Crystal & Space group & Theory & Result \\
\hline
Fe1 Ru4 Ta5 & P4/mmm & r2SCAN & E_hull 49 meV/atom; energy of cohesion 7.28 eV atom⁻¹; density of states at the Fermi energy 0.56 per eV per atom; bare linear specific-heat coefficient γb 13.3 mJ/(mol K²); density ρ 14.6 g/cm3; E_form (SOC) -0.327 eV atom⁻¹ \\
Al1 In1 Sr1 & Ima2 & r2SCAN & E_hull 21 meV/atom; energy of cohesion 3.03 eV atom⁻¹; density of states at the Fermi energy 0.22 per eV per atom; bare linear specific-heat coefficient γb 1.53 mJ/(mol K²); density ρ 4.63 g/cm3 \\
CaAg2ZnGa & Imm2 & r2SCAN & E_hull 97 meV/atom; energy of cohesion 2.65 eV atom⁻¹; density of states at the Fermi energy 0.38 per eV per atom; bare linear specific-heat coefficient γb 4.50 mJ/(mol K²); density ρ 6.37 g/cm3 \\
La2 O1 Sc2 Si2 & I4/mmm & r2SCAN & E_hull 0.0 meV/atom; energy of cohesion 5.58 eV atom⁻¹; density of states at the Fermi energy 0.41 per eV per atom; bare linear specific-heat coefficient γb 6.86 mJ/(mol K²); density ρ 4.82 g/cm3 \\